First-principles data

Task: estimate the r2SCAN result for Rb2Tl4O7 (P-31m, trigonal).
Answer: O 2p orbital occupancy per atom 5.0 and centroid of the occupied O 2p PDOS (E_VBM = 0) -1.63 eV

Task: estimate the r2SCAN+rVV10 result for Na2ZrBr6 (P-31m, trigonal).
Answer: Zr 4d orbital occupancy per atom 2.5, Br 4p orbital occupancy per atom 5.4 and centroid of the occupied Br 4p PDOS (E_VBM = 0) -1.37 eV